With HSE06 with spin–orbit coupling, we obtain for holes in MgB4 (Pnma) a Seebeck coefficient at 900 K (doping 1e+18 per cm³) of 201 μV/K, a Seebeck coefficient at 900 K (doping 1e+19 per cm³) of 292 μV/K and a Seebeck coefficient at 900 K (doping 1e+20 per cm³) of 128 μV/K.
With HSE06 with spin–orbit coupling, we obtain for electrons in Y2Si3O3N4 (P-421m) a Seebeck coefficient at 900 K (doping 1e+18 per cm³) of -585 μV/K, a Seebeck coefficient at 900 K (doping 1e+19 per cm³) of -387 μV/K, a Seebeck coefficient at 900 K (doping 1e+20 per cm³) of -200 μV/K and a Seebeck coefficient at 900 K (doping 1e+21 per cm³) of -68 μV/K.
Calculations on p-type carriers in BiGaSe3 (Ama2, No. 40) with r²SCAN with spin–orbit coupling (remark: The undoped crystal's own electrons and holes change the coefficient by 10 μV/K or more up to 10¹⁸ per cm³ at 900 K, and the second set's often at heavier doping and lower temperature too. Those values hang on the gap, and on giving electrons and holes the same relaxation time. r2SCAN usually makes a gap too narrow. HSE06 gives these bands a gap of 1.48 eV) yield a Seebeck coefficient at 900 K (doping 1e+18 per cm³) of 720 μV/K, a Seebeck coefficient at 900 K (doping 1e+19 per cm³) of 547 μV/K, a Seebeck coefficient at 900 K (doping 1e+20 per cm³) of 350 μV/K and a Seebeck coefficient at 900 K (doping 1e+21 per cm³) of 160 μV/K.
Calculations on p-type carriers in Ca5Sb3F (I4/mcm, No. 140) with r²SCAN with spin–orbit coupling (remark: The undoped crystal's own electrons and holes change the coefficient by 10 μV/K or more up to 10¹⁹ per cm³ at 900 K, and the second set's often at heavier doping and lower temperature too. Those values hang on the gap, and on giving electrons and holes the same relaxation time. r2SCAN usually makes a gap too narrow. HSE06 gives these bands a gap of 0.81 eV) yield a Seebeck coefficient at 900 K (doping 1e+18 per cm³) of 200 μV/K, a Seebeck coefficient at 900 K (doping 1e+19 per cm³) of 324 μV/K, a Seebeck coefficient at 900 K (doping 1e+20 per cm³) of 174 μV/K and a Seebeck coefficient at 900 K (doping 1e+21 per cm³) of 69 μV/K.
With r²SCAN with spin–orbit coupling, we obtain for n-type carriers in ordered Mg2Sn0.5Ge0.5 (R-3m, No. 166) (remark: The undoped crystal's own electrons and holes change the coefficient by 10 μV/K or more up to 10¹⁹ per cm³ at 300 K, up to 10¹⁹ at 600 K and up to 10²⁰ at 900 K, and the second set's often at heavier doping and lower temperature too. Those values hang on the gap, and on giving electrons and holes the same relaxation time. r2SCAN usually makes a gap too narrow. HSE06 gives these bands a gap of 0.13 eV) a Seebeck coefficient at 900 K (doping 1e+18 per cm³) of -74 μV/K, a Seebeck coefficient at 900 K (doping 1e+19 per cm³) of -99 μV/K, a Seebeck coefficient at 900 K (doping 1e+20 per cm³) of -204 μV/K and a Seebeck coefficient at 900 K (doping 1e+21 per cm³) of -116 μV/K.
Calculations on p-type carriers in Ba3SnO5 (I4/mcm, No. 140) with HSE06 with spin–orbit coupling yield a Seebeck coefficient at 900 K (doping 1e+18 per cm³) of 820 μV/K, a Seebeck coefficient at 900 K (doping 1e+19 per cm³) of 622 μV/K, a Seebeck coefficient at 900 K (doping 1e+20 per cm³) of 423 μV/K and a Seebeck coefficient at 900 K (doping 1e+21 per cm³) of 221 μV/K.
Calculations on p-type carriers in LaSbF8 (P2_1/m, No. 11) with HSE06 with spin–orbit coupling (remark: The holes are so heavy that they may hop rather than move in bands, which the calculation assumes) yield a Seebeck coefficient at 900 K (doping 1e+18 per cm³) of 866 μV/K, a Seebeck coefficient at 900 K (doping 1e+19 per cm³) of 668 μV/K, a Seebeck coefficient at 900 K (doping 1e+20 per cm³) of 470 μV/K and a Seebeck coefficient at 900 K (doping 1e+21 per cm³) of 271 μV/K.
With r²SCAN with spin–orbit coupling, we obtain for p-type carriers in BaLaCuTeS2 (Cmcm, No. 63) (remark: The undoped crystal's own electrons and holes change the coefficient by 10 μV/K or more up to 10¹⁸ per cm³ at 900 K, and the second set's often at heavier doping and lower temperature too. Those values hang on the gap, and on giving electrons and holes the same relaxation time. r2SCAN usually makes a gap too narrow. HSE06 gives these bands a gap of 1.60 eV) a Seebeck coefficient at 900 K (doping 1e+18 per cm³) of 646 μV/K, a Seebeck coefficient at 900 K (doping 1e+19 per cm³) of 465 μV/K, a Seebeck coefficient at 900 K (doping 1e+20 per cm³) of 269 μV/K and a Seebeck coefficient at 900 K (doping 1e+21 per cm³) of 97 μV/K.
With r²SCAN with spin–orbit coupling, we obtain for p-type carriers in ScVO4 (Cmcm, No. 63) a Seebeck coefficient at 900 K (doping 1e+18 per cm³) of 817 μV/K, a Seebeck coefficient at 900 K (doping 1e+19 per cm³) of 619 μV/K, a Seebeck coefficient at 900 K (doping 1e+20 per cm³) of 420 μV/K and a Seebeck coefficient at 900 K (doping 1e+21 per cm³) of 222 μV/K.
Calculations on n-type carriers in sulvanite-type Cu3TaS4 with r²SCAN with spin–orbit coupling yield a Seebeck coefficient at 900 K (doping 1e+18 per cm³) of -756 μV/K, a Seebeck coefficient at 900 K (doping 1e+19 per cm³) of -558 μV/K, a Seebeck coefficient at 900 K (doping 1e+20 per cm³) of -360 μV/K and a Seebeck coefficient at 900 K (doping 1e+21 per cm³) of -164 μV/K.
Calculations on n-type carriers in CaSnTeO6 (P-31c, No. 163) with r²SCAN with spin–orbit coupling yield a Seebeck coefficient at 900 K (doping 1e+18 per cm³) of -533 μV/K, a Seebeck coefficient at 900 K (doping 1e+19 per cm³) of -337 μV/K and a Seebeck coefficient at 900 K (doping 1e+20 per cm³) of -157 μV/K.
With r²SCAN with spin–orbit coupling, we obtain for p-type carriers in CaFe2O4-type SrY2O4 a Seebeck coefficient at 900 K (doping 1e+18 per cm³) of 813 μV/K, a Seebeck coefficient at 900 K (doping 1e+19 per cm³) of 615 μV/K, a Seebeck coefficient at 900 K (doping 1e+20 per cm³) of 417 μV/K and a Seebeck coefficient at 900 K (doping 1e+21 per cm³) of 225 μV/K.